First-principles data

Crystal	Symmetry	Case	experiment	Theory	Remark	Result
ScPd/AlGaN2(0001) interface	-	-	-	r2SCAN	-	interfacial energy 0.25 J/m2
Mg4HfN4	I-4	-	-	r2SCAN, averaged at 300 K, over all directions	-	⟨m_h*⟩ 5.93 m_e
CsK2PO4	I-42m	at a pressure of 5 GPa	-	r2SCAN	-	lowest zone-centre optic mode frequency (negative when imaginary) 39.41 cm^-1; orientationally averaged electronic relative permittivity ε_r,∞ 2.570; directionally averaged long-wavelength refractive index 1.603; birefringence Δn (n_e − n_o) 0.007
K2Na3AuO4	C2/m	-	-	r2SCAN	-	electron DOS mass m_de 0.57 m_e; N_c at 300 K 1.1e+19 cm^-3; energy separation to the next conduction band 0.62 eV; hole effective mass m_p* 3.0 m_e; m_dh* 4.0 m_e; effective valence band density of states (300 K) 2e+20 cm^-3
Mg2Pt2Al	C2/c	-	-	r2SCAN	-	Al quadrupolar coupling constant C_Q (absolute value) 14.6 MHz; maximum aluminum nuclear quadrupole resonance (NQR) frequency 4.24 MHz
CrMnPt6	P-6m2	-	-	r2SCAN	-	average Bader charge of Cr 1.18 e; average Bader charge of Mn 1.13 e; average Bader charge of Pt -0.38 e
ZrCuSiAs-type LaZnAsO	P4/nmm	Zn 2p core level, reference: zinc, in space group 194	-	r2SCAN	-	E_B measured from E_VBM 1021.86 eV; core-level shift 0.06 eV; initial-state contribution to the binding energy shift -0.62 eV; core-hole screening contribution to the binding energy shift 0.68 eV
Ti4AgIn5	P4/mmm	-	-	r2SCAN	metallic, and in good metals electrons carry most of the heat	ratio of bulk modulus to shear modulus 1.77; longitudinal sound velocity 4.58 km s⁻¹; transverse sound velocity 2.60 km s⁻¹; Debye sound velocity v_D 2.89 km s⁻¹; Debye characteristic temperature 321 K; minimal lattice thermal conductivity (k_min) 0.76 W/mK
C14H10Cl2Cu2N4	P2_1/c	-	-	r2SCAN+rVV10	-	incompressibility 16 GPa
Bi2MoO6	Pca21	-	-	r2SCANh	-	formation energy from the elements -1.7 eV per atom
ScIrSi	Pnma	-	-	r2SCAN	-	distance between the nearest iridium and silicon atoms 2.43 Å; distance between the nearest scandium and silicon atoms 2.79 Å
SrMgAg2AlIn	C2/m	-	-	HSE06	-	calculated band-gap energy 0.0 eV
Zr8C4O3	C2/m	neutral Zr vacancy (next to 3 C and 2 O), 30-atom cell, from the pure elements	-	HSE06	doubtful: it includes the strain energy of another functional's geometry	formation enthalpy 3.9 eV
VB4O7	Cmcm	-	-	r2SCAN+U	-	incompressibility 220 GPa
NbAt2Cl2	Immm	-	-	r2SCAN+rVV10	-	distance between the nearest niobium and chlorine atoms 2.34 Å; distance between the nearest niobium and astatine atoms 2.84 Å
RbLiMgTe2	I-4m2	-	-	PBEsol	-	lowest zone-centre optic mode frequency (negative when imaginary) 51.40 cm^-1; orientationally averaged electronic relative permittivity ε_r,∞ 5.070; lattice thermal conductivity (κ_xx + κ_yy + κ_zz)/3 at 300 K 1.018 W/mK; κ_lat ⊥ c at 300 K 1.254 W/mK; κ_ph ∥ c at 300 K 0.546 W/mK; average κ_L at 300 K (isotopically pure) 1.046 W/mK
Ba4SbAsO	I4mm	-	-	r2SCAN and r2SCAN+rVV10	signs depend on the cell's orientation	electronic contribution to the Pockels coefficient r33 -2.68 pm/V; electronic contribution to the Pockels coefficient r51 1.17 pm/V; electronic contribution to the Pockels coefficient r13 1.13 pm/V
MgGaAlTe4	I-4	-	-	r2SCAN+rVV10	-	average Bader charge of Mg 1.59 e; average Bader charge of Ga 0.71 e; average Bader charge of Al 1.98 e; average Bader charge of Te -1.07 e
AgBS2	R3c	interstitial Ag	-	r2SCAN with HSE06 band edges	further charges may be stable	(+/−) charge transition level above the VBM 2.02 eV; (+/−) charge transition level below the CBM 1.02 eV
Ag2ZnSiO4	Pc	-	-	r2SCAN	doubtful	m_h* (harmonic average over directions) 2.959 m_e
Ag(NH3)2F·2NH3	Pnna	-	-	HSE06	-	calculated band-gap energy 4.5 eV
BeGaB	F-43m	-	-	AM05	-	incompressibility 146 GPa
WFeNi2	I4/mmm	-	-	r2SCAN	-	V_zz at the W nucleus 8.00 ×10²¹ V/m²; η of the EFG at W 0.00; V_zz at the Fe nucleus 4.09 ×10²¹ V/m²; η of the EFG at Fe 0.00; V_zz at the Ni nucleus -1.46 ×10²¹ V/m²; η of the EFG at Ni 0.00
AgMnSeF2	P4/mmm	-	-	r2SCAN	-	electronic DOS at the Fermi energy 0.23 per eV per atom
Ge2Te3	P-31m	-	-	Boltzmann equation in r2SCAN+U+rVV10	without scattering by electrons	smallest principal value of the lattice thermal conductivity tensor at 300 K from the Boltzmann transport equation with r²SCAN+U 0.95 W/mK; κ_L,max/κ_L,min at 300 K from the r²SCAN+U phonon BTE 2.52; orientation-averaged phonon thermal conductivity at 300 K calculated with vdW-corrected r²SCAN+U 1.9 W/mK
Ce2Ru2Al	Cmce	-	-	r2SCAN	-	net magnetic moment μ 0.1 μB/atom
Pb5HgSe6	C2/m	+1.5% isotropic strain within the (001) plane	-	PBEsol	-	cell volume per atom 28 Å³/atom
Zr3Ga4	Cmcm	-	-	r2SCAN	-	resistivity–mean free path product along the worst axis 20.8 ×10⁻¹⁶ Ω m²
Mg2GeO4	Fd-3m	-	Mg2GeO4 (spinel, Fd-3m): optical gap = 5.1 eV (film, spectroscopic ellipsometry)	HSE06	-	calculated largest energy gap near the Fermi level 5.253 eV; calculated energy of the lowest unoccupied state relative to the highest occupied state 5.253 eV
AuSn3Sb2	Immm	-	-	r2SCAN+rVV10	-	Re(ε) at 633 nm -31; ε″(633 nm) 24
Na9U3Si4O20F2	P2/m	-	-	r2SCAN+U	-	energy above the ground-state hull 0.0 meV/atom; density 4.53 g/cc
Cu4ZnGe	Cmcm	-	-	r2SCAN	-	absorption cross section per unit volume of a small sphere in water from 400 to 700 nm 19 μm²/μm³; absorption cross section per unit volume of a small sphere in water from 700 to 1350 nm 2.4 μm²/μm³